DFT results

DFT (r2SCAN) gives Sr2AgPuO6 (space group C2/m) a unit cell volume of 300.8 Å³ and a number of atoms in the cell of 20.

PBE+D3(BJ) predicts that AgGaSSe (space group P3m1) has a unit cell volume of 193.8 Å³ and a number of formula units Z of 2.

DFT (r2SCAN) gives Zr$_{2}$NiAu$_{3}$Al$_{2}$ (space group P3m1) a volume of the unit cell (8 atoms) of 139.8 Å³ and a volume per atom of 17.47 Å³.

DFT-LDA predicts that BeCd$_{4}$Zn$_{3}$S$_{8}$ (space group Pm) has a unit cell volume of 326.0 Å³, a number of atoms in the cell of 16 and a volume per atom of 20.37 Å³.

SevenNet-0 (machine-learned potential) gives Cd$_{4}$Se$_{3}$S (space group P-43m) a conventional cell volume of 232.0 Å³, a number of formula units Z of 1 and a volume per atom of 29.00 Å³.

DFT (r2SCAN) predicts that Sr$_{3}$PdSi$_{2}$ (space group P2$_{1}$/c) has a conventional cell volume of 691.2 Å³ and a number of atoms in the cell of 24.

PET-MAD-S 1.6 (machine-learned potential) predicts that GeSi$_{4}$C$_{5}$ (space group P3m1) has a volume of the conventional unit cell of 106.7 Å³ and a number of formula units Z of 1.

DFT (r2SCAN) gives BiNiTe (space group P213) a conventional cell volume (Z = 4) of 270.6 Å³.

DFT (r2SCAN) predicts that ScCuAl$_{4}$Ge$_{2}$ (space group R-3m) has a unit cell volume (hexagonal axes) of 427.8 Å³, a number of formula units Z of 3 and a volume per atom of 17.83 Å³.

DFT (r2SCAN) predicts that Fe$_{2}$Ge$_{3}$ (space group P-4c2) has a unit cell volume (20 atoms) of 280.0 Å³.

DFT (PBEsol) gives Pd$_{5}$Sn (space group C2/m) a volume of the unit cell (Z = 2) of 183.3 Å³ and a volume per atom of 15.27 Å³.

DFT (PBEsol) predicts that Ti$_{4}$AuGaC$_{2}$ (space group P-6m2) has a volume of the conventional unit cell of 107.3 Å³ and a number of atoms in the cell of 8.

DFT (r2SCAN) predicts that HfP (hafnium phosphide) (space group Fm-3m) has a conventional cell volume (8 atoms) of 142.6 Å³ and a volume per atom of 17.83 Å³.

DFT (r2SCAN) predicts that K4YPu3O12 (space group I4/mmm) has a volume of the conventional unit cell (Z = 2) of 618.8 Å³.

DFT-LDA gives SrCuSn3 (space group I4mm) a unit cell volume of 242.9 Å³ and a number of atoms in the cell of 10.

DFT (r2SCAN) predicts that La2Rh3PtSi4 (space group Ibam) has a conventional cell volume (40 atoms) of 706.4 Å³.

MACE-MPA-0 (machine-learned potential) predicts that CrNi$_{2}$ (space group Pnma) has a cell volume of 133.7 Å³ and a number of atoms in the cell of 12.

PET-OMat-S (machine-learned potential) predicts that Ce$_{3}$Ni$_{2}$O$_{6}$ (space group I4/mmm) has a conventional cell volume (Z = 2) of 289.4 Å³.

DFT (r2SCAN) predicts that CsNa$_{2}$AuO$_{2}$ (space group Pnnm) has a conventional cell volume of 239.2 Å³ and a number of formula units Z of 2.

DFT (PBEsol) gives YInAl$_{2}$O$_{6}$ (space group Cm) a unit-cell volume (Z = 2) of 225.3 Å³ and a volume per atom of 11.26 Å³.

DFT (PBEsol) predicts that In$_{3}$AuSn (space group Cm) has a unit cell volume of 245.4 Å³ and a number of atoms in the cell of 10.

DFT (PBEsol) predicts that Si$_{4}$CSn$_{3}$ (space group Pmm2) has a unit-cell volume of 172.4 Å³ and a number of atoms in the cell of 8.

DFT (r2SCAN) gives Y4O5Te (space group P-3m1) a volume of the conventional unit cell (Z = 1) of 160.8 Å³.

DFT (r2SCAN) gives TiFe$_{3}$Rh$_{4}$ (space group P4/mmm) a volume of the unit cell of 109.4 Å³, a number of atoms in the cell of 8 and a volume per atom of 13.67 Å³.